Au1 Ni1 Pb2 (P-3m1) by PBEsol+DMFT → electronic heat capacity coefficient γ 6.216 mJ/(mol K²)
ordered Rb0.5Na0.5In2 (P6/mmm) by DFT (r2SCAN) → energy above hull 19 meV/atom, cohesive energy 2.16 eV/atom, states at Fermi level 0.31 per eV per atom, unenhanced Sommerfeld coefficient 2.19 mJ/(mol K²), density 4.88 g/cm³
Co9ZnGa2 (P4/mmm), -1.5% biaxial strain in the (001) plane by PBEsol+DMFT → electronic heat capacity coefficient γ 150.4 mJ/(mol K²)
Sc2GaSi (P21/m) by DFT (r2SCAN) → energy above hull 0.0 meV/atom, cohesive energy 4.68 eV/atom, states at Fermi level 0.61 per eV per atom, unenhanced Sommerfeld coefficient 5.76 mJ/(mol K²), density 4.10 g/cm³
terbium sesquioxide (Tb2O3) (Ia-3) by DFT (r2SCAN) → isochoric heat capacity (50 K) 18.5 J/(mol K), isochoric heat capacity (100 K) 45.5 J/(mol K), isochoric heat capacity (200 K) 84.0 J/(mol K), isochoric heat capacity (298 K) 102.0 J/(mol K), isochoric heat capacity (600 K) 118.0 J/(mol K), isochoric heat capacity (1000 K) 122.5 J/(mol K); vs experiment: heat capacity 115.9 J/(mol K) (298 K)
CuV4Te8 (F-43m) by r2SCAN+rVV10 → energy above hull 49 meV/atom, cohesive energy 3.83 eV/atom, states at Fermi level 0.28 per eV per atom, unenhanced Sommerfeld coefficient 8.5 mJ/(mol K²), density 6.59 g/cm³, formation energy with spin-orbit coupling -0.452 eV/atom
ordered Ta0.5Nb0.5Co3 (Pmm2) by DFT (r2SCAN) → energy above hull 37 meV/atom, cohesive energy 5.39 eV/atom, states at Fermi level 0.73 per eV per atom, unenhanced Sommerfeld coefficient 6.84 mJ/(mol K²), density 10.49 g/cm³, formation energy with spin-orbit coupling -0.049 eV/atom
Al1 Cu3 (P6_3/mmc) by DFT (r2SCAN) → lowest optical phonon at the zone centre (negative if imaginary) 124.5 cm⁻¹, mean linear thermal expansion coefficient at 300 K 13.91 10⁻⁶/K, thermal expansion coefficient across the c axis at 300 K 13.94 10⁻⁶/K, thermal expansion coefficient along the c axis at 300 K 13.83 10⁻⁶/K, mean Grüneisen parameter at 300 K 1.971, heat capacity at constant pressure at 300 K 95.52 J/(mol K); vs experiment: Al1 Cu3 (phase not stated): heat capacity 96.4 J/(mol K) (298 K)